First-principles data

Compound, Symmetry, Theory, Result
Y₃Ag intermetallic, P4/mmm, DFT-r2SCAN, worst-axis ρ0λ 37.7 ×10⁻¹⁶ Ω m²; transport spin polarization -20 %
Nb₅Ga₂Al intermetallic, I4/mcm, DFT-r2SCAN, worst-axis ρ0λ 20.9 ×10⁻¹⁶ Ω m²
V12CrSi3, Pmmm, DFT-r2SCAN, worst-axis ρ0λ 18.9 ×10⁻¹⁶ Ω m²; transport spin polarization -24 %
Y₂FeB (yttrium iron boride), R3m, r2SCAN+rVV10, worst-axis ρ0λ 42.8 ×10⁻¹⁶ Ω m²; transport spin polarization 73 %
Sc₂Pd₃Zn intermetallic, P3̄m1, DFT-r2SCAN, worst-axis ρ0λ 13.6 ×10⁻¹⁶ Ω m²
YPtAu intermetallic, Cmcm, DFT-r2SCAN, worst-axis ρ0λ 17.1 ×10⁻¹⁶ Ω m²
La₂Sn₃Bi₃ intermetallic, Pmmm, r2SCAN+rVV10, worst-axis ρ0λ 12.8 ×10⁻¹⁶ Ω m²
BaCaSi2, Amm2, DFT-r2SCAN, worst-axis ρ0λ 80.5 ×10⁻¹⁶ Ω m²